TlFe$_{2}$Te$_{3}$ (space group Cmcm, #63), ↑↓↑↓ spin order | MS0 (remark: doubtful) | total energy with respect to the ferromagnetically initialised state -33.80 meV per Fe atom